Computed values

Task: estimate the MACE-MPA-0 (machine-learned potential) result for Cu2RhTi2Al (space group I4/mmm).
Answer: conventional cell volume (Z = 4) 341.9 Å³

Q: What does SevenNet-l3i5 (machine-learned potential) give for wurtzite CdSe?
A: The cell volume (4 atoms) is 119.9 Å³ and the volume per atom is 29.98 Å³.

Task: estimate the r2SCAN+D3(BJ) result for Sn4Se3S3 (space group P2/m).
Answer: unit cell volume 245.5 Å³, number of formula units Z 1 and volume per atom 24.55 Å³

Q: What does SevenNet-0 (machine-learned potential) give for Mn2Co3Ni3 (space group P4mm)?
A: The volume of the unit cell (Z = 1) is 89.40 Å³ and the volume per atom is 11.18 Å³.

Q: What does rev-vdW-DF2 give for In4Sb3 (space group R-3m)?
A: The unit-cell volume (hexagonal axes) is 603.1 Å³, the number of atoms in the cell is 21 and the volume per atom is 28.72 Å³.

Task: estimate the PET-OMAD-S (machine-learned potential) result for LiHfPtIn (space group F-43m).
Answer: volume of the conventional unit cell 267.1 Å³ and number of atoms in the cell 16

Task: estimate the BEEF-vdW result for CuGaTe2 (space group Cm).
Answer: unit cell volume (Z = 2) 234.2 Å³ and volume per atom 29.27 Å³

Q: What does r²SCAN give for BaHgO2 (space group R-3m)?
A: The cell volume (hexagonal axes, Z = 3) is 286.0 Å³.

Task: estimate the vdW-DF2 result for L12-ordered Fe3Pt.
Answer: unit cell volume 56.36 Å³ and number of atoms in the cell 4

Q: What does r²SCAN give for BiF3 (space group Fm-3m)?
A: The unit cell volume (16 atoms) is 186.1 Å³.

Q: What does PET-OMat-S (machine-learned potential) give for CsNaZn2P2 (space group P4mm)?
A: The unit cell volume (6 atoms) is 150.4 Å³.

Q: What does PET-OMat-S (machine-learned potential) give for Co2RuPd (space group P2_1/m)?
A: The unit cell volume is 103.3 Å³ and the number of formula units Z is 2.

Task: estimate the r2SCAN+rVV10 result for CuInGeSe4 (space group I-4).
Answer: unit-cell volume 351.5 Å³ and number of atoms in the cell 14

Q: What does SevenNet-l3i5 (machine-learned potential) give for MgSc3Se (space group Cmcm) (remark: doubtful: it relaxed to a cell whose proportions differ from the given one's by over 8%)?
A: The unit-cell volume is 457.6 Å³ and the number of formula units Z is 4.

Task: estimate the r2SCAN+rVV10 result for NaCl-type ThGe.
Answer: unit-cell volume (8 atoms) 223.8 Å³

Task: estimate the TM result for TaCo2Al5 (space group I4/mmm).
Answer: cell volume V (Z = 2) 214.3 Å³

Q: What does SevenNet-l3i5 (machine-learned potential) give for MnZnOS (space group P3m1)?
A: The cell volume V is 68.12 Å³, the number of atoms in the cell is 4 and the volume per atom is 17.03 Å³.

Task: estimate the OFR2 result for Ag2Zn3Al3 (space group R32).
Answer: cell volume V (hexagonal axes) 373.7 Å³ and number of atoms in the cell 24

Q: What does HSE06+D3(BJ) give for CH7N7O4 (space group Pc)?
A: The volume of the conventional unit cell (Z = 2) is 355.0 Å³.

Task: estimate the MACE-MPA-0 (machine-learned potential) result for MnPdS2 (space group R-3m).
Answer: unit cell volume (hexagonal axes, Z = 3) 201.1 Å³ and volume per atom 16.76 Å³

Q: What does r²SCAN give for CuCrO2 (space group Cmcm)?
A: The conventional cell volume is 173.2 Å³ and the number of formula units Z is 4.

Task: estimate the r²SCAN result for LaCo8Si5 (space group I4/mcm).
Answer: volume of the unit cell (Z = 4) 698.9 Å³

Q: What does r²SCAN give for WPbO4 (space group Pnna)?
A: The volume of the conventional unit cell (24 atoms) is 337.9 Å³.

Q: What does r2SCAN+rVV10 give for NaFe4S4 (space group Cm)?
A: The unit cell volume (18 atoms) is 349.9 Å³ and the volume per atom is 19.44 Å³.